Calculated properties

Task: estimate the DFT-r2SCAN result for tetragonal Ba$_2$PdZn$_4$Ga$_3$ (P$\bar{4}$m2, no. 115).
Answer: formation energy relative to the convex hull 63 meV/atom, cohesive energy E$_c$ 2.66 eV atom⁻¹, Fermi-level density of states 0.45 per eV per atom, unrenormalized Sommerfeld coefficient γ$_0$ 10.5 mJ/(mol K²) and D$_{calc}$ 6.52 g/cm³

Task: estimate the DFT-r2SCAN result for Sc2Pd2Au (P4/mbm).
Answer: formation energy relative to the convex hull 55 meV/atom, cohesive energy E$_c$ 4.78 eV atom⁻¹, Fermi-level density of states 0.72 per eV per atom, unrenormalized Sommerfeld coefficient γ$_0$ 8.45 mJ/(mol K²), D$_{calc}$ 9.15 g/cm³ and ΔH$_f$ (incl. SOC) -0.853 eV atom⁻¹

Task: estimate the DFT-r2SCAN result for monoclinic Ca$_2$Rh$_2$Zn (C2/c, no. 15).
Answer: formation energy relative to the convex hull 26 meV/atom, cohesive energy E$_c$ 3.77 eV atom⁻¹, Fermi-level density of states 0.49 per eV per atom, unrenormalized Sommerfeld coefficient γ$_0$ 5.80 mJ/(mol K²) and D$_{calc}$ 5.74 g/cm³

Q: What does DFT-r2SCAN give for orthorhombic TiWP$_2$ (Imm2, no. 44)?
A: The formation energy relative to the convex hull is 0.0 meV/atom, the cohesive energy E$_c$ is 5.74 eV atom⁻¹, the Fermi-level density of states is 0.08 per eV per atom, the unrenormalized Sommerfeld coefficient γ$_0$ is 0.80 mJ/(mol K²), the D$_{calc}$ is 8.29 g/cm³ and the ΔH$_f$ (incl. SOC) is -0.865 eV atom⁻¹.

Task: estimate the DFT-r2SCAN result for hexagonal Ca$_2$Ni$_{12}$P$_7$ (P$\bar{6}$, no. 174).
Answer: formation energy relative to the convex hull 17 meV/atom, cohesive energy E$_c$ 4.70 eV atom⁻¹, Fermi-level density of states 0.70 per eV per atom, unrenormalized Sommerfeld coefficient γ$_0$ 34.4 mJ/(mol K²) and D$_{calc}$ 6.48 g/cm³

Q: What does DFT-r2SCAN give for tetragonal ScRhAu$_2$ (I$\bar{4}$m2, no. 119)?
A: The formation energy relative to the convex hull is 55 meV/atom, the cohesive energy E$_c$ is 4.75 eV atom⁻¹, the Fermi-level density of states is 0.41 per eV per atom, the unrenormalized Sommerfeld coefficient γ$_0$ is 3.88 mJ/(mol K²), the D$_{calc}$ is 13.44 g/cm³ and the ΔH$_f$ (incl. SOC) is -0.688 eV atom⁻¹.

Task: estimate the DFT-r2SCAN result for Zr2Cr4Ga3N3 (C2/c).
Answer: formation energy relative to the convex hull 90 meV/atom, cohesive energy E$_c$ 4.79 eV atom⁻¹, Fermi-level density of states 0.58 per eV per atom, unrenormalized Sommerfeld coefficient γ$_0$ 16.4 mJ/(mol K²) and D$_{calc}$ 7.13 g/cm³

Q: What does DFT-r2SCAN give for NiRh4Pd (P4/mmm)?
A: The formation energy relative to the convex hull is 71 meV/atom, the cohesive energy E$_c$ is 5.02 eV atom⁻¹, the Fermi-level density of states is 1.43 per eV per atom, the unrenormalized Sommerfeld coefficient γ$_0$ is 20.16 mJ/(mol K²) and the D$_{calc}$ is 11.8 g/cm³.

Q: What does DFT-r2SCAN give for cubic Ba$_4$CaSb$_3$O$_{12}$ (Im$\bar{3}$m, no. 229)?
A: The formation energy relative to the convex hull is 45 meV/atom, the cohesive energy E$_c$ is 5.06 eV atom⁻¹, the Fermi-level density of states is 0.10 per eV per atom, the unrenormalized Sommerfeld coefficient γ$_0$ is 4.8 mJ/(mol K²), the D$_{calc}$ is 6.43 g/cm³ and the ΔH$_f$ (incl. SOC) is -2.456 eV atom⁻¹.

Task: estimate the DFT-r2SCAN result for ScTi2NiIr2Al3 (Amm2).
Answer: formation energy relative to the convex hull 61 meV/atom, cohesive energy E$_c$ 5.63 eV atom⁻¹, Fermi-level density of states 0.60 per eV per atom, unrenormalized Sommerfeld coefficient γ$_0$ 12.78 mJ/(mol K²), D$_{calc}$ 8.05 g/cm³ and ΔH$_f$ (incl. SOC) -0.847 eV atom⁻¹

Q: What does DFT-r2SCAN give for Gd2ReB6 (Pbam)?
A: The formation energy relative to the convex hull is 0.0 meV/atom, the cohesive energy E$_c$ is 6.47 eV atom⁻¹, the Fermi-level density of states is 0.23 per eV per atom, the unrenormalized Sommerfeld coefficient γ$_0$ is 4.86 mJ/(mol K²), the D$_{calc}$ is 9.45 g/cm³ and the ΔH$_f$ (incl. SOC) is -0.604 eV atom⁻¹.

Q: What does DFT-r2SCAN give for tetragonal LaMgGa$_3$ (I$\bar{4}$m2, no. 119)?
A: The formation energy relative to the convex hull is 5 meV/atom, the cohesive energy E$_c$ is 3.40 eV atom⁻¹, the Fermi-level density of states is 0.46 per eV per atom, the unrenormalized Sommerfeld coefficient γ$_0$ is 5.40 mJ/(mol K²) and the D$_{calc}$ is 5.84 g/cm³.

Q: What does DFT-r2SCAN give for orthorhombic Hf$_2$Pt$_2$CuZn (Ibam, no. 72)?
A: The formation energy relative to the convex hull is 55 meV/atom, the cohesive energy E$_c$ is 5.72 eV atom⁻¹, the Fermi-level density of states is 0.41 per eV per atom, the unrenormalized Sommerfeld coefficient γ$_0$ is 5.88 mJ/(mol K²), the D$_{calc}$ is 14.31 g/cm³ and the ΔH$_f$ (incl. SOC) is -0.810 eV atom⁻¹.

Task: estimate the DFT-r2SCAN result for monoclinic Sr$_3$Ir$_2$Sn$_4$ (C2/m, no. 12).
Answer: formation energy relative to the convex hull 48 meV/atom, cohesive energy E$_c$ 4.23 eV atom⁻¹, Fermi-level density of states 0.51 per eV per atom, unrenormalized Sommerfeld coefficient γ$_0$ 10.89 mJ/(mol K²), D$_{calc}$ 7.60 g/cm³ and ΔH$_f$ (incl. SOC) -0.597 eV atom⁻¹

Task: estimate the r2SCAN+rVV10 result for monoclinic Sr$_2$Ca$_3$LaTe$_6$ (C2/m, no. 12).
Answer: formation energy relative to the convex hull 29 meV/atom, cohesive energy E$_c$ 4.40 eV atom⁻¹, Fermi-level density of states 0.25 per eV per atom, unrenormalized Sommerfeld coefficient γ$_0$ 7.0 mJ/(mol K²), D$_{calc}$ 4.93 g/cm³ and ΔH$_f$ (incl. SOC) -1.914 eV atom⁻¹

Task: estimate the DFT-r2SCAN result for orthorhombic In$_3$Ga$_8$Al$_3$ (Immm, no. 71).
Answer: formation energy relative to the convex hull 78 meV/atom, cohesive energy E$_c$ 2.83 eV atom⁻¹, Fermi-level density of states 0.33 per eV per atom, unrenormalized Sommerfeld coefficient γ$_0$ 10.9 mJ/(mol K²) and D$_{calc}$ 5.96 g/cm³